Within DFT-r2SCAN, anti-bixbyite magnesium arsenide is found to have a static dielectric constant ε0 of 11.7.
Y2S3 (space group Fddd) (on the lattice of Sc2S3) was studied in DFT-PBEsol (remark: doubtful), where its static dielectric constant ε0 equals 17.1.
ScGaWO6 (space group P-31c, trigonal) was studied in DFT-PBEsol, where its static dielectric constant ε0 equals 35.5.
FeTiTaO6 (space group P42nm) was studied in r2SCAN+U and HSE06, where its static dielectric constant ε0 equals 56.9.
pyrite-type SiN2 (+2.4% biaxial strain in the (001) plane, other dimensions held) was studied in DFT-PBEsol, where its static dielectric constant ε0 equals 12.2.
Within DFT-PBEsol, BaAg2TiF8 (space group P2/m) (at 2 GPa) is found to have a static dielectric constant ε0 of 10.8.
Within r2SCAN and r2SCAN+rVV10, ScInS3 (space group P21/m) is found to have a static dielectric constant ε0 of 15.2.
Ga2SiTe (space group I-42d) (+1% uniaxial strain along [001]) was studied in DFT-r2SCAN, where its static dielectric constant ε0 equals 14.7.